Calculations on Ca<sub>2</sub>PtZn<sub>3</sub> in P6<sub>3</sub>/mmc with r2SCAN yield an energy above the ground-state hull of 0.0 meV per atom, a cohesive energy (E<sub>coh</sub>) of 2.97 eV atom⁻¹, a total density of states (TDOS) at E<sub>F</sub> of 0.48 per eV per atom, a γ<sub>bare</sub> of 6.84 mJ/(mol K²), a mass per unit volume of 6.92 g cm⁻³ and a ΔE<sub>f</sub> with SOC of -0.586 eV atom⁻¹.
With r2SCAN, we obtain for Sc<sub>3</sub>GaN in Pm-3m a frequency of the lowest Γ-point optical mode (negative values denote imaginary frequencies) of 148.4 cm-1, an average linear CTE at 300 K of 7.996 ppm/K, an overall Grueneisen parameter (T = 300 K) of 1.321, a heat capacity C<sub>p</sub> at 300 K of 109.80 J/(mol K) and a S at 298.15 K of 124.80 J/(mol K).